Simulation summary

Within r²SCAN+rVV10, hexagonal Au5K (P6/mmm) is found to have a maximum plasma frequency over all directions of 6.68 eV and a range of the plasma energy ħω_p over all directions (highest minus lowest) of 1.64 eV.
Within r²SCAN+rVV10, tetragonal YC2 is found to have a maximum plasma frequency over all directions of 7.60 eV.
Within r²SCAN+rVV10, orthorhombic Au2Ca (Imma) is found to have a maximum plasma frequency over all directions of 5.90 eV and a range of the plasma energy ħω_p over all directions (highest minus lowest) of 1.32 eV.
Ni3GeTe2 (P63/mmc) was studied in r²SCAN+rVV10, where its maximum plasma frequency over all directions equals 4.54 eV and its in-plane averaged ωp equals 4.54 eV.